Simulation summary

rhombohedral cesium hexafluoroniobate (R-3m, No. 166) / r2SCAN meta-GGA / density: 3.686 g/cm³ / mean distance to the nearest neighbour: 2.076 Å / lattice constant a: 5.758 Å / lattice constant c: 15.99 Å / mean distance from the F site to its first shell of neighbours: 1.904 Å
a-Al0.63Y0.37O1.5 / r2SCAN+rVV10 (remark: a learned potential made the glass) / density: 4.01 g/cm³
monoclinic Bi7Fe3Ti3O21 (Cm, No. 8) / r2SCAN+U / density: 7.84 g/cm³
amorphous Al58Si42 oxynitride with 25% N / r2SCAN+rVV10 (remark: a learned potential made the glass) / density: 2.896 g/cm³ / Young's modulus: 145 GPa / mean coordination of the cations: 4.19 / mean bond length: 1.762 Å / formation energy: -2.56 eV/atom